When MgCdSi2P4 (space group I-4) is calculated with r2SCAN meta-GGA, the density is 3.13 g/cm³, the energy above competing phases is -2 meV/atom and the cohesive energy is 3.62 eV/atom.